DFT results

compound, space group, case, method, result
ordered MgS₀.₂₅Te₀.₇₅, No. 8, +2% equibiaxial strain in (001), PBE0, theoretical Eg^dir 3.247 eV
BaNaB₉O₁₅, No. 161, -, r2SCAN, magnitude of the Ba quadrupole coupling constant 82.8 MHz; highest-frequency Ba NQR line 41.4 MHz
ZnScLa₂O, No. 123, -, r2SCAN, average atomic basin volume of lanthanum from Bader analysis 26.3 Å³; average atomic basin volume of scandium from Bader analysis 18.2 Å³; average atomic basin volume of zinc from Bader analysis 30.9 Å³; average atomic basin volume of oxygen from Bader analysis 12.5 Å³
V₄Pb₇O₈F₁₈, No. 14, -, r2SCAN, energy above the convex hull 0.0 meV/atom; cohesive energy 4.71 eV atom⁻¹; density 6.86 g/cm^3; formation energy E_f calculated with spin–orbit coupling (SOC) -2.556 eV atom⁻¹